First-principles data

r2SCAN run on YPdAu2 (Pmmn), (010) surface, ending in half a plane of Au over YPd finished: workfunction = 4.27 eV
r2SCAN run on CaZnPb (P63/mmc), (10-12) surface finished: workfunction = 3.42 eV